When Cr₃N₂ in R3̄c, no. 167 is calculated with DFT (r2SCAN), the unit cell volume (hexagonal axes, 30 atoms) is 295.2 Å³.
When NiPtSb in P2₁/m, no. 11 is calculated with DFT (r2SCAN), the volume of the conventional unit cell (Z = 2) is 95.34 Å³.
When PdTeI2 in P-1 is calculated with r²SCAN+rVV10, the volume of the unit cell (Z = 2) is 250.2 Å³.
We ran r²SCAN+D3(BJ) on C₂₂H₁₈Cl₂N₂Pd in P1̄, no. 2 and found that its cell volume V is 452.4 Å³, its number of atoms in the cell is 45 and its volume per atom is 10.05 Å³.
When vacancy-ordered double perovskite Cs₂PdCl₆ in Fm3̄m, no. 225 is calculated with DFT-PBE, the cell volume V (Z = 4) is 1173 Å³ and the volume per atom is 32.59 Å³.
We ran DFT-PBEsol on TiMoNiAl in F4̄3m, no. 216 and found that its unit cell volume (16 atoms) is 220.0 Å³.
When ordered Ga₀.₄Sc₀.₆N in I4/mmm, no. 139 is calculated with SevenNet-0 (machine-learned potential), the cell volume is 217.3 Å³ and the number of atoms in the cell is 20.
We ran r²SCAN+rVV10 on Ir₂SnSb in P6̄m2, no. 187 and found that its unit cell volume is 76.96 Å³ and its number of atoms in the cell is 4.
We ran DFT-PBEsol on Ba2Bi2Se7 in Imma and found that its unit-cell volume (Z = 4) is 1385 Å³.
We ran PET-OMat-S (machine-learned potential) on Pb3SSeTe in Imm2 and found that its unit cell volume is 370.2 Å³ and its number of formula units Z is 2.
We ran DFT (r2SCAN) on Co₂In₂Si₃ in P3̄m1, no. 164 and found that its cell volume V (77 atoms) is 1241 Å³ and its volume per atom is 16.12 Å³.
We ran WC on wurtzite GaN in P6₃mc, no. 186 and found that its unit cell volume is 47.30 Å³ and its number of atoms in the cell is 4.
When HgZnSeTe in Pmm2 is calculated with PET-OMat-S (machine-learned potential), the cell volume V is 120.0 Å³ and the number of atoms in the cell is 4.
We ran DFT (r2SCAN) on Ta₇Ni in Im3̄m, no. 229 and found that its conventional cell volume (Z = 2) is 273.2 Å³.
When Fe3Ir in R-3m is calculated with DFT (r2SCAN), the unit cell volume (hexagonal axes, 12 atoms) is 153.8 Å³.
When NaFeMnO₄ in Imma, no. 74 is calculated with DFT-PBE, the unit cell volume is 318.6 Å³ and the number of formula units Z is 4.